Task: estimate the GGA-PBEsol result for GeSnC in P3m1.
Answer: cell volume 107.8 Å³ and number of atoms in the cell 6